First-principles data

Crystal  Space group  Functional  Remark  Result
CsLiO  Cmce, no. 64  HSE06  -  unit cell volume (Z = 8) 565.2 Å³
In₂Ga₂SbTe₃  Imm2, no. 44  PET-OMat-S (machine-learned potential)  -  unit cell volume (16 atoms) 451.5 Å³; volume per atom 28.22 Å³
PdSi  P4/nmm  PET-OMat-S (machine-learned potential)  -  unit cell volume 57.75 Å³; number of formula units Z 2
AuAg  R-3m, no. 166  PBE  -  unit cell volume (hexagonal axes, Z = 3) 107.1 Å³
EuZnGe  P6₃/mmc, no. 194  r2SCAN+rVV10  -  unit cell volume 133.7 Å³; number of atoms in the cell 6; volume per atom 22.28 Å³
In₈As₇Sb  P-4m2, no. 115  GFN1-xTB (tight binding)  -  unit cell volume (16 atoms) 462.3 Å³; volume per atom 28.89 Å³
Sr5O4Te  Cmmm  r2SCAN  -  unit cell volume (Z = 2) 448.6 Å³
Ta2Co3NiSi4  P-4m2  LDA  doubtful  unit cell volume (Z = 1) 121.5 Å³
GaLuO₃  R3m, no. 160  MACE-MPA-0 (machine-learned potential)  -  unit cell volume (hexagonal axes) 194.6 Å³; number of atoms in the cell 15; volume per atom 12.97 Å³
Li  Im-3m  AM05  -  unit cell volume (2 atoms) 40.94 Å³
Na₃Li₂ReO₆  C2, no. 5  r2SCAN  -  unit cell volume (24 atoms) 254.8 Å³
Rh5B4  P63/mmc  PBEsol  -  unit cell volume (18 atoms) 192.2 Å³
CsCrAs₂Te₇  C2, no. 5  PBE  -  unit cell volume (Z = 2) 923.9 Å³
Pd₅SnAs  P4/mmm, no. 123  r2SCAN  -  unit cell volume (7 atoms) 113.8 Å³
V2CO  P-6m2  PBEsol  -  unit cell volume (4 atoms) 35.03 Å³
Pd₄In₃  R-3, no. 148  BEEF-vdW  -  unit cell volume (hexagonal axes, Z = 6) 762.5 Å³